First-principles data

Task: estimate the r2SCAN with HSE06 band edges result for TiAl₂ deposited on Si (110) (remark: this method failed its lab check).
Answer: n-type Schottky barrier 0.32 eV and p-type Schottky barrier 0.80 eV